Compound, Symmetry, Method, Result
strontium lead tin selenide (Sr2Pb3SnSe6), "C2/m, No. 12", r2SCAN+rVV10, energy above hull 27 meV/atom; cohesive energy 3.93 eV/atom; density 6.58 g/cm³; formation energy with spin-orbit coupling -1.128 eV/atom
potassium tetrachlorocobaltate, "P21/m, No. 11", r2SCAN+U+rVV10, energy above hull 8 meV/atom; density 2.40 g/cm³